Simulation summary

We ran r2SCAN+rVV10 with HSE06 band edges on P63/mmc Mg(0001) on P63/m Si3N4(10-10) (remark: this method failed a lab check: a barrier's change between two metals on one substrate) and found that its n-type SBH is 3.16 eV and its p-type SBH is 2.64 eV.
We ran DFT (r2SCAN) on Ag9ZnIn2 (space group P4/mmm) and found that its electron–phonon mass-enhancement parameter λ is 0.34, its share of the total EPC constant due to the three lowest-frequency phonon branches is 23 %, its superconducting transition temperature is 0.00 K, its Tc^aniso is 0.00 K, its phonon-enhanced Sommerfeld coefficient is 10 mJ/(K² mol of formula units) and its spin-summed density of states at the Fermi energy is 0.27 per eV per atom.
When Nb3Te2 (space group I4/mmm) is calculated with r2SCAN+D4, the magnetization M is 0.00 μB per atom.
When Sr5P8 (space group C2/m) (at 300 K) is calculated with r2SCAN+rVV10, the lattice heat conductivity is 2.8 W/m·K, the κL (isotopically pure) is 2.9 W/m·K, the κL at 100 nm grain size is 2.0 W/m·K, the lattice component of thermal diffusivity is 1.9 mm²/s, the isochoric heat capacity Cv is 1.46 MJ/(m³ K) and the mode-heat-capacity-weighted average anharmonic linewidth as a percentage of frequency is 1.8.
When a (103)-oriented surface of Th5GeAs4 (space group Immm) is calculated with DFT (r2SCAN), the E_vac − EF is 3.05 eV.
When a (10-10)-oriented surface of dizirconium silicide (Zr2Si) (space group P-62m) (thickness t = 19.0 Å) is calculated with DFT (PBEsol), the calculated band gap is 0.00 eV. Experiment gives bulk Zr2Si (tetragonal, I4/mcm) a band gap of 0 eV (metallic, no gap).
We ran DFT (r2SCAN) on lithium erbium tetraphosphate (LiErP4O12) (space group C2/c) and found that its high-frequency dielectric constant ε∞ is 2.61, its ionic permittivity is 3.69, its refr. index is 1.62, its n_max − n_min is 0.022, its normal-incidence reflectance below the band gap is 0.055 and its electronic polarizability volume is 18.2 Å³ per formula unit.
When a pair made of N replacing O and As replacing Ge in tetragonal germanium(IV) oxide is calculated with DFT (r2SCAN), the binding energy of the complex ((As_Ge-N_O)^{•} formed from As_Ge^{•} + N_O^{×}, positive means attraction) is 0.20 eV and the binding energy of the complex ((As_Ge-N_O)^{×} formed from As_Ge^{•} + N_O′, positive means attraction) is 0.89 eV.
We ran DFT (r2SCAN) on 2-manganese tetraphosphide and found that its main component Vzz of the EFG tensor at Mn is -4.41 ×10²¹ V/m², its quadrupole asymmetry parameter for manganese is 0.83, its absolute value of eQV_zz/h at the manganese nucleus is 35.2 MHz and its frequency of the uppermost Mn NQR line is 9.57 MHz.
We ran DFT (r2SCAN) on Hf4BCS2 (space group P2/m) and found that its main component Vzz of the EFG tensor at B is 0.11 ×10²¹ V/m², its quadrupole asymmetry parameter for boron is 0.23, its absolute value of eQV_zz/h at the boron nucleus is 0.107 MHz, its frequency of the uppermost B NQR line is 0.054 MHz, its main component Vzz of the EFG tensor at C is 0.34 ×10²¹ V/m² and its quadrupole asymmetry parameter for carbon is 0.58.
We ran r2SCAN+rVV10 on C14H14AgN5O3 (space group P2/c) and found that its electron effective mass m* along a direction tilted 5° from the reciprocal axis a* is 2.0 m₀ and its conduction-band effective mass at 5° from the c axis is 16 m₀.
We ran DFT (r2SCAN) on Al3AuV4 (space group Immm) and found that its magnetization M is 0.00 μB per atom.
When WC-type zirconium monotelluride ((10-10) biaxial strain, ε = +0.8%) is calculated with hybrid DFT (HSE06), the lowest optical phonon frequency at Γ (imaginary shown as negative) is 201.9 1/cm.
When Fe2NiCl8 (space group C2/m) is calculated with r2SCAN+U+rVV10, the electron effective mass is 19.00 m₀.
When MoNi3Pt3 (space group P63/m) is calculated with DFT (r2SCAN), the absolute value of eQV_zz/h at the nickel nucleus is 8.49 MHz and the frequency of the uppermost Ni NQR line is 4.90 MHz.
We ran DFT (r2SCAN) on a (100)-oriented surface of InZn2Au2 (space group I4/mmm) (thickness t = 9.2 Å) and found that its surface energy σ is 0.84 J m⁻².
When alpha-europium(III) molybdate is calculated with r2SCAN shifted to the HSE06 gap, the refractive index extrapolated to infinite wavelength is 2.05, the high-frequency dielectric constant ε∞ is 4.20, the 589 nm refractive index is 2.11, the Δn (long-wavelength limit) is 0.059, the birefringence (λ = 589 nm) is 0.070 and the νd is 17.
We ran r2SCAN shifted to the HSE06 gap on RuBi2CaO6 (space group C2) and found that its RI at 589 nm (along b) is 2.47, its refractive index n at 8° from [100] (λ = 589 nm) is 2.52 and its n (λ = 589 nm, E nearly ⊥ ab) is 2.80.
When Mn3Sr2As2O2 (space group I4/mmm) is calculated with DFT (r2SCAN), the elastic tensor component C11 is 157 GPa, the elastic tensor component C12 is 51.2 GPa, the elastic tensor component C13 is 33.7 GPa, the elastic tensor component C33 is 97.7 GPa, the elastic tensor component C44 is 49.1 GPa and the elastic tensor component C66 is 62.8 GPa.
We ran DFT (r2SCAN) on Ni2Lu3Ge3 (space group Cmcm) and found that its intraband plasma frequency is 2.76 eV, its √⟨v_F²⟩ is 4.19 ×10⁵ m/s, its interconnect figure of merit ρλ is 29.2 ×10⁻¹⁶ Ω m², its lowest free-carrier plasma energy is 2.20 eV, its largest principal plasma frequency is 3.35 eV and its electrical resistivity times electron mean free path (ρ·λ) for transport along the best axis is 21.1 ×10⁻¹⁶ Ω m².
When a self-trapped hole in MgGeTeO6 (space group P-31c) is calculated with DFT (r2SCAN), the polaron self-trapping energy is 0.76 eV, the energy level above the valence band maximum is 1.93 eV, the strain energy of the distorted lattice is 1.17 eV and the migration barrier is 0.13 eV.
When MoBaSbO6 (space group P312) (T = 600 K) is calculated with r2SCAN+U, the lattice heat conductivity is 1.9 W/m·K, the κL (isotopically pure) is 1.9 W/m·K, the κL at 100 nm grain size is 1.7 W/m·K, the lattice component of thermal diffusivity is 0.76 mm²/s, the isochoric heat capacity Cv is 2.45 MJ/(m³ K) and the mode-heat-capacity-weighted average anharmonic linewidth as a percentage of frequency is 5.6.
We ran DFT (r2SCAN) on SrCaO4 (space group C2) (remark: signs depend on the cell's orientation) and found that its piezoelectric strain coefficient d34 is -0.2 pC/N and its piezoelectric strain coefficient d36 is -1.0 pC/N.
When MnZn3O4 (space group I-42m) (temperature: 300, mass of: Mn, mass: 65.4) is calculated with Boltzmann equation in r2SCAN+U, with Mn's mass set to 65.4, the mean fractional linewidth ⟨Γ/ω⟩ at T = 300 K from the phonon BTE (r2SCAN+U, one element assigned a different mass) is 0.77 %, the interband tunnelling share of the lattice thermal conductivity at 300 K (Boltzmann equation, r²SCAN+U, modified mass for one element) is 1.39 %, the relative contribution of four-phonon processes to the scattering of heat-carrying modes at 300 K, from the r²SCAN+U Boltzmann transport equation with the atomic mass of one element modified is 16.4 % and the Λ50 at 300 K (phonon BTE, r2SCAN+U, mass of one element changed) is 102.1 nm.